Computed values

Task: estimate the r2SCAN meta-GGA result for BaMg₂Ni₉ in R3̄m.
Answer: magnetization 0.27 T and spin polarization of the density of states at the Fermi level -48 %

Task: estimate the r2SCAN meta-GGA result for V2CoSi in Ama2.
Answer: magnetization 0.22 T and spin polarization of the density of states at the Fermi level 2 %

Task: estimate the r²SCAN+rVV10 result for PdPaF₆ in P1̄.
Answer: magnetization 0.099 T

Q: What does r²SCAN+rVV10 give for Tl₂Sc₂USe₆ in C2/m?
A: The magnetization is 0.074 T.

Q: What does r²SCAN+U give for LiYCoF₆ in P4₂nm?
A: The magnetization is 0.31 T.

Task: estimate the r2SCAN meta-GGA result for Tl2Cu(SO4)2·6H2O in P21/c.
Answer: magnetization 0.034 T

Q: What does r²SCAN+U give for NaV₂O₄ in Pmmn?
A: The magnetization is 0.42 T.

Task: estimate the r2SCAN meta-GGA result for Ti₅NbSn₂ in P4̄m2.
Answer: magnetization 0.36 T and spin polarization of the density of states at the Fermi level 31 %

Q: What does r²SCAN+rVV10 give for KUH₂Cl₈ in P1̄?
A: The magnetization is 0.035 T.

Task: estimate the r2SCAN meta-GGA result for La₄RhGa₃ in Pmm2.
Answer: magnetization 0.022 T and spin polarization of the density of states at the Fermi level 8 %

Q: What does r2SCAN meta-GGA give for FeCo3 in P4/mmm?
A: The magnetization is 2.23 T and the spin polarization of the density of states at the Fermi level is -58 %.

Q: What does r2SCAN meta-GGA give for ordered FeTe₁.₅S₀.₅ in Pm?
A: The magnetization is 0.019 T and the spin polarization of the density of states at the Fermi level is 3 %.

Q: What does r2SCAN meta-GGA give for La₂MgIn₂ in C2/m?
A: The magnetization is 0.039 T and the spin polarization of the density of states at the Fermi level is 7 %.

Q: What does r²SCAN+U give for CoP₄O₁₂ in P1̄?
A: The magnetization is 0.056 T.

Q: What does r2SCAN meta-GGA give for RbEuF₃ in R3̄c?
A: The magnetization is 0.80 T and the spin polarization of the density of states at the Fermi level is 91 %.

Q: What does r2SCAN meta-GGA give for RhRu₂O₆ in P321?
A: The magnetization is 0.11 T and the spin polarization of the density of states at the Fermi level is 0.0 %.

Q: What does r²SCAN+U give for AcCrMoO₆ in P312?
A: The magnetization is 0.28 T.

Task: estimate the r2SCAN meta-GGA result for V2Mn12P7 in P-6.
Answer: magnetization 0.21 T and spin polarization of the density of states at the Fermi level -66 %

Q: What does r²SCAN+rVV10 give for LiUNpSe4 in Imma?
A: The magnetization is 0.34 T and the spin polarization of the density of states at the Fermi level is 100 %.

Q: What does r2SCAN meta-GGA give for Mn₃C₂ in R3̄c?
A: The magnetization is 1.65 T and the spin polarization of the density of states at the Fermi level is -28 %.

Q: What does r2SCAN meta-GGA give for Cr₃GeC₂ in P6₃/mmc?
A: The magnetization is 0.37 T and the spin polarization of the density of states at the Fermi level is -8 %.

Q: What does r2SCAN meta-GGA give for Ca₂CoNi₃As₄ in P4̄m2?
A: The magnetization is 0.14 T and the spin polarization of the density of states at the Fermi level is -11 %.

Task: estimate the r2SCAN meta-GGA result for Rb₂UNpN₄ in P2/m.
Answer: magnetization 0.24 T and spin polarization of the density of states at the Fermi level 100 %

Task: estimate the r²SCAN+U result for In₃NpF₇ in Cm.
Answer: magnetization 0.15 T